Computed values

r²SCAN gives Mg2MoIr5B2 (P4/mbm) a quadrupole coupling size (Mo) of 4.95 MHz, a highest NQR line (Mo) of 1.49 MHz, a field gradient Vzz (B) of 0.22 ×10²¹ V/m² and a highest NQR line (B) of 0.111 MHz.
r²SCAN+U gives CoO6TeZn2 (C2/c) a quadrupole coupling size (Co) of 101 MHz, a highest NQR line (Co) of 21.0 MHz, a field gradient Vzz (Te) of -6.28 ×10²¹ V/m² and a field gradient's asymmetry (Te) of 0.06.
r²SCAN+U gives DyCrO4 (I4122) a quadrupole coupling size (O) of 2.63 MHz and a highest NQR line (O) of 0.701 MHz.
r²SCAN gives Nb2CoRh (P4/mmm) a quadrupole coupling size (Co) of 11.1 MHz, a highest NQR line (Co) of 2.38 MHz, a field gradient Vzz (Rh) of 5.02 ×10²¹ V/m² and a field gradient's asymmetry (Rh) of 0.00.
r²SCAN predicts that AlN2Ti4Zn (P-6m2) has a quadrupole coupling size (Al) of 14.7 MHz, a highest NQR line (Al) of 4.42 MHz, a field gradient Vzz (N) of 0.10 ×10²¹ V/m², a field gradient's asymmetry (N) of 0.00, a quadrupole coupling size (N) of 0.052 MHz and a highest NQR line (N) of 0.039 MHz.
r²SCAN gives As2CaCuPd (I-4m2) a quadrupole coupling size (Cu) of 0.245 MHz, a highest NQR line (Cu) of 0.122 MHz, a field gradient Vzz (As) of 16.1 ×10²¹ V/m², a field gradient's asymmetry (As) of 0.09, a quadrupole coupling size (As) of 121 MHz and a highest NQR line (As) of 60.6 MHz.
r²SCAN+rVV10 gives NaHgAlCl4 (P21/m) a quadrupole coupling size (Al) of 3.91 MHz and a highest NQR line (Al) of 1.17 MHz.
r²SCAN+U+rVV10 predicts that RbNiRhCl6 (P312) has a quadrupole coupling size (Ni) of 2.15 MHz, a highest NQR line (Ni) of 1.07 MHz, a field gradient Vzz (Rh) of 0.87 ×10²¹ V/m², a field gradient's asymmetry (Rh) of 0.00, a field gradient Vzz (Cl) of 15.9 ×10²¹ V/m² and a field gradient's asymmetry (Cl) of 0.89.
r²SCAN predicts that NiPdPtTa (I-4m2) has a quadrupole coupling size (Ni) of 22.6 MHz, a highest NQR line (Ni) of 11.3 MHz, a field gradient Vzz (Pd) of 2.10 ×10²¹ V/m², a field gradient's asymmetry (Pd) of 0.00, a quadrupole coupling size (Pd) of 33.5 MHz and a highest NQR line (Pd) of 10.1 MHz.
r²SCAN gives ZrTi2AgN (P4/mmm) a quadrupole coupling size (Ti) of 47.5 MHz, a highest NQR line (Ti) of 10.2 MHz, a field gradient Vzz (Ag) of 0.53 ×10²¹ V/m², a field gradient's asymmetry (Ag) of 0.00, a field gradient Vzz (N) of 0.40 ×10²¹ V/m² and a field gradient's asymmetry (N) of 0.00.
r²SCAN predicts that BMg2Rh2Sr (P4/mmm) has a quadrupole coupling size (B) of 1.78 MHz and a highest NQR line (B) of 0.891 MHz.
r²SCAN+rVV10 predicts that GeORb2SSe (C2/m) has a quadrupole coupling size (O) of 5.81 MHz, a highest NQR line (O) of 1.57 MHz, a field gradient Vzz (Se) of 37.7 ×10²¹ V/m², a field gradient's asymmetry (Se) of 0.12, a field gradient Vzz (S) of 15.8 ×10²¹ V/m² and a field gradient's asymmetry (S) of 0.14.
r²SCAN+U gives FeNpO6Pb (P-31c) a quadrupole coupling size (O) of 2.17 MHz and a highest NQR line (O) of 0.630 MHz.
r²SCAN+rVV10 predicts that Cs2RbAg3Sb2 (R-3m) has a quadrupole coupling size (Rb) of 4.07 MHz, a highest NQR line (Rb) of 2.04 MHz, a field gradient Vzz (Ag) of -18.7 ×10²¹ V/m², a field gradient's asymmetry (Ag) of 0.21, a field gradient Vzz (Sb) of 4.86 ×10²¹ V/m² and a field gradient's asymmetry (Sb) of 0.00.
r²SCAN predicts that AsCNbV (P-3m1) has a quadrupole coupling size (V) of 1.80 MHz, a highest NQR line (V) of 0.385 MHz, a field gradient Vzz (As) of -6.68 ×10²¹ V/m², a field gradient's asymmetry (As) of 0.00, a quadrupole coupling size (As) of 50.3 MHz and a highest NQR line (As) of 25.1 MHz.
r²SCAN gives ordered Hf0.5Ti0.5As (P63mc) a quadrupole coupling size (Ti) of 11.8 MHz and a highest NQR line (Ti) of 2.54 MHz.
r²SCAN predicts that ZrTi6Mo2 (P-3m1) has a quadrupole coupling size (Mo) of 5.82 MHz and a highest NQR line (Mo) of 1.75 MHz.
r²SCAN+U gives Br6CaNaNp (P-31c) a quadrupole coupling size (Ca) of 0.412 MHz, a highest NQR line (Ca) of 0.088 MHz, a field gradient Vzz (Br) of -9.53 ×10²¹ V/m², a field gradient's asymmetry (Br) of 0.47, a quadrupole coupling size (Br) of 71.2 MHz and a highest NQR line (Br) of 36.9 MHz.
r²SCAN gives MgZn6Al2 (Immm) a quadrupole coupling size (Al) of 3.43 MHz and a highest NQR line (Al) of 0.955 MHz.
r²SCAN predicts that InLa2Ni4Si3 (P-4m2) has a quadrupole coupling size (In) of 176 MHz and a highest NQR line (In) of 29.3 MHz.
r²SCAN+rVV10 predicts that AsGaGeSe (P3m1) has a quadrupole coupling size (Ge) of 22.1 MHz, a highest NQR line (Ge) of 3.68 MHz, a field gradient Vzz (As) of -11.0 ×10²¹ V/m², a field gradient's asymmetry (As) of 0.00, a quadrupole coupling size (As) of 82.7 MHz and a highest NQR line (As) of 41.3 MHz.
r²SCAN gives Ga2PdSc8 (C2/m) a quadrupole coupling size (Ga) of 15.7 MHz and a highest NQR line (Ga) of 7.94 MHz.
r²SCAN+rVV10 predicts that Bi2In2Y5 (Cmce) has a quadrupole coupling size (Bi) of 55.5 MHz and a highest NQR line (Bi) of 8.63 MHz.
r²SCAN gives InMg2Pd3 (P-3m1) a quadrupole coupling size (In) of 45.2 MHz and a highest NQR line (In) of 7.54 MHz.
r²SCAN+U+rVV10 predicts that Br3RbV (P63/mmc) has a quadrupole coupling size (V) of 0.328 MHz, a highest NQR line (V) of 0.070 MHz, a field gradient Vzz (Br) of -12.4 ×10²¹ V/m², a field gradient's asymmetry (Br) of 0.56, a quadrupole coupling size (Br) of 92.8 MHz and a highest NQR line (Br) of 48.8 MHz.
r²SCAN predicts that IrLiSb (P4/nmm) has a quadrupole coupling size (Sb) of 183 MHz and a highest NQR line (Sb) of 55.0 MHz.
r²SCAN+rVV10 gives Ba2GeOSr (P4/mmm) a quadrupole coupling size (Sr) of 76.6 MHz, a highest NQR line (Sr) of 12.8 MHz, a field gradient Vzz (Ge) of -4.44 ×10²¹ V/m², a field gradient's asymmetry (Ge) of 0.00, a quadrupole coupling size (Ge) of 21.0 MHz and a highest NQR line (Ge) of 3.51 MHz.
r²SCAN+rVV10 gives Al2La2Se (R-3m) a quadrupole coupling size (Al) of 0.832 MHz, a highest NQR line (Al) of 0.250 MHz, a field gradient Vzz (Se) of -1.48 ×10²¹ V/m² and a field gradient's asymmetry (Se) of 0.00.
r²SCAN+rVV10 gives Ba2PdAsH (P21/m) a quadrupole coupling size (H) of 0.053 MHz and a highest NQR line (H) of 0.041 MHz.
r²SCAN predicts that cubic pyrochlore Ge2O7Sc2 has a quadrupole coupling size (Ge) of 13.9 MHz and a highest NQR line (Ge) of 2.32 MHz.
r²SCAN predicts that Ga2MgNi3 (P63/mmc) has a quadrupole coupling size (Ga) of 29.1 MHz and a highest NQR line (Ga) of 14.5 MHz.
r²SCAN+rVV10 gives La4Sb2Te (I-42d) a quadrupole coupling size (Sb) of 72.8 MHz, a highest NQR line (Sb) of 21.4 MHz, a field gradient Vzz (Te) of 8.11 ×10²¹ V/m² and a field gradient's asymmetry (Te) of 0.00.